{"formula": "Y6CSe3S2", "sg": "C2/m", "xc": "DFT-r2SCAN", "bulk modulus B [GPa]": 90}
{"formula": "monoclinic Mn6Fe7", "sg": "C2/m, no. 12", "xc": "DFT-r2SCAN", "bulk modulus B [GPa]": 105}